Computed values

| Crystal | Space group | Method | Result |
|---|---|---|---|
| Pd5Cd | Cmmm | r2SCAN | unit cell volume (Z = 2) 186.3 Å³ |
| Cl3CsTl | Fm-3m, no. 225 | PET-OMat-S (machine-learned potential) | cell volume 1454 Å³; number of atoms in the cell 40; volume per atom 36.35 Å³ |
| GaGeSe4 | I-42m, no. 121 | r²SCAN+rVV10 | unit-cell volume 312.0 Å³; number of formula units Z 2 |
| AlMo2N5 | P3m1, no. 156 | r2SCAN | unit-cell volume (Z = 10) 774.4 Å³; volume per atom 9.680 Å³ |
| 1T-PdSe2 | - | revTPSS | conventional cell volume (3 atoms) 59.46 Å³ |
| AlGaInP3 | Imm2, no. 44 | PBEsol | cell volume 262.5 Å³; number of atoms in the cell 12; volume per atom 21.88 Å³ |
| Au2Rh2Y3Zn | Ama2, no. 40 | PBEsol | unit cell volume (32 atoms) 638.0 Å³ |
| Ga12La12O48SbSc7 | R-3, no. 148 | r2SCAN | conventional cell volume (hexagonal axes, 240 atoms) 3221 Å³ |